{"compound": "Zn6RhMg2", "space_group": "No. 136", "method": "DFT (r2SCAN)", "EFG Vzz (Mg) [×10²¹ V/m²]": 0.66, "asymmetry parameter of the electric field gradient at Mg": 0.63, "size of the Mg NMR quadrupolar coupling CQ [MHz]": 3.18, "highest Mg NQR frequency [MHz]": 0.893}
{"compound": "CaPb3I8", "space_group": "R-3m", "method": "r2SCAN+rVV10", "EFG Vzz (Ca) [×10²¹ V/m²]": 0.40, "asymmetry parameter of the electric field gradient at Ca": 0.00, "size of the Ca NMR quadrupolar coupling CQ [MHz]": 0.390, "highest Ca NQR frequency [MHz]": 0.084}
{"compound": "GaInBa2S5", "space_group": "No. 36", "method": "r2SCAN+rVV10", "EFG Vzz (In) [×10²¹ V/m²]": 4.44, "asymmetry parameter of the electric field gradient at In": 0.31, "size of the In NMR quadrupolar coupling CQ [MHz]": 82.9, "highest In NQR frequency [MHz]": 13.7, "EFG Vzz (Ga) [×10²¹ V/m²]": -4.53, "asymmetry parameter of the electric field gradient at Ga": 0.50}
{"compound": "Ba2CoCl6", "space_group": "P21/c", "method": "r2SCAN+U+rVV10", "EFG Vzz (Co) [×10²¹ V/m²]": 8.35, "asymmetry parameter of the electric field gradient at Co": 0.08, "size of the Co NMR quadrupolar coupling CQ [MHz]": 84.8, "highest Co NQR frequency [MHz]": 18.2}
{"compound": "VSnMgF6", "space_group": "No. 163", "method": "r2SCAN+U", "EFG Vzz (V) [×10²¹ V/m²]": 0.85, "asymmetry parameter of the electric field gradient at V": 0.00, "size of the V NMR quadrupolar coupling CQ [MHz]": 1.07, "highest V NQR frequency [MHz]": 0.230, "EFG Vzz (F) [×10²¹ V/m²]": -4.88, "asymmetry parameter of the electric field gradient at F": 0.45}
{"compound": "PbTl4Te3", "space_group": "No. 140", "method": "r2SCAN+rVV10", "EFG Vzz (Tl) [×10²¹ V/m²]": -13.0, "asymmetry parameter of the electric field gradient at Tl": 0.35, "EFG Vzz (Pb) [×10²¹ V/m²]": -5.51, "asymmetry parameter of the electric field gradient at Pb": 0.00}
{"compound": "TaBaRbO4", "space_group": "No. 11", "method": "r2SCAN+rVV10", "EFG Vzz (Rb) [×10²¹ V/m²]": -8.36, "asymmetry parameter of the electric field gradient at Rb": 0.16, "size of the Rb NMR quadrupolar coupling CQ [MHz]": 27.0, "highest Rb NQR frequency [MHz]": 13.5, "EFG Vzz (Ba) [×10²¹ V/m²]": -8.91, "asymmetry parameter of the electric field gradient at Ba": 0.57}
{"compound": "GaAuLa2", "space_group": "No. 123", "method": "DFT (r2SCAN)", "EFG Vzz (La) [×10²¹ V/m²]": -2.21, "asymmetry parameter of the electric field gradient at La": 0.00, "size of the La NMR quadrupolar coupling CQ [MHz]": 11.0, "highest La NQR frequency [MHz]": 2.36, "EFG Vzz (Ga) [×10²¹ V/m²]": -4.65, "asymmetry parameter of the electric field gradient at Ga": 0.00}